crystal, space group, method, Re εr at 633 nm wavelength, absorptive part ε2 of the complex permittivity for 633 nm light
LaAuIn, Pnma, r²SCAN, -1.5, 22
SmIr₃B₂, P6/mmm, r²SCAN, 9.7, 21
Li3PmBi2, P-3m1, r²SCAN, 8.4, 15
Pt₃Ga₄, C2/m, r²SCAN, -0.65, 19
Nb₆MnGa₂, P6̄2m, r²SCAN, 0.25, 25
Zr₆Rh₅Pd, Immm, r²SCAN, -4.8, 8.7
Ni₆Cu₅As, Immm, r²SCAN, -8.4, 18
CuAu5Al, Cmcm, r²SCAN, -11, 16
TaIrCu, Imm2, r²SCAN, 5.4, 18
Ta₄GaC₃, P6₃/mmc, r²SCAN, 12, 31
ScFeNiP₂, I4̄m2, r²SCAN, 2.4, 16
Ba₃LaAu₂Ga₆, P6/mmm, r²SCAN, -4.6, 11